Calculated properties

Sn₃Eu₄S₂Te₅ [Cm] was studied in GGA-PBEsol, where its formation enthalpy equals -1.15 eV atom⁻¹.

LaYCd6 [P4/nmm] (2 + 2 superlattice) was studied in GGA-PBEsol, where its formation enthalpy equals -0.32 eV atom⁻¹.

Within r²SCAN, CsInS2 [C2/c] is found to have a formation enthalpy of -1.20 eV atom⁻¹.

Within vdW-DF-C09, C₆H₂₂N₂O₆P₂ [P2₁/c] (remark: doubtful: it includes the strain energy of another functional's geometry) is found to have a formation enthalpy of -0.67 eV atom⁻¹.

Within r²SCAN, CaCrRuP₂ (calcium chromium ruthenium phosphide) [I-4m2] is found to have a formation enthalpy of -0.89 eV atom⁻¹.

Within r²SCAN, PdNi₂Pt₃Ca₃Ge₆ [F222] is found to have a formation enthalpy of -0.71 eV atom⁻¹.

Within r²SCAN, Hf₃FeAl₃Si₂ (hafnium iron aluminum silicide) [P-62m] is found to have a formation enthalpy of -0.56 eV atom⁻¹.

CsTa₃O₁₂Se₂ [P-3m1] was studied in HSE06+D3, where its formation enthalpy equals -2.19 eV atom⁻¹.

La₃HfO (lanthanum hafnium oxide) [Pm-3m] was studied in r2SCAN+rVV10, where its formation enthalpy equals -1.12 eV atom⁻¹.

Within r²SCAN, intermetallic Zr₂Cu₅Zn₅ [Pmmm] is found to have a formation enthalpy of -0.22 eV atom⁻¹.

intermetallic La₂Pd₆In [P-3m1] was studied in GGA-PBEsol, where its formation enthalpy equals -0.72 eV atom⁻¹.

Within r²SCAN, intermetallic Ba₃Mg₇Zn₄ [C2/m] is found to have a formation enthalpy of -0.10 eV atom⁻¹.

Within LAK, intermetallic RhAgCu₄ [F-43m] is found to have a formation enthalpy of 0.08 eV atom⁻¹.

Within r²SCAN, Pt₂Sn₂S₆TeSe [Cm] (remark: doubtful: it includes the strain energy of another functional's geometry) is found to have a formation enthalpy of -0.47 eV atom⁻¹.

intermetallic MnPtAl [P6₃/mmc] was studied in HSE (remark: doubtful: it includes the strain energy of another functional's geometry), where its formation enthalpy equals -0.90 eV atom⁻¹.

Within r2SCAN+U+rVV10, Zn2MnSnO6 [C2] is found to have a formation enthalpy of -1.80 eV atom⁻¹.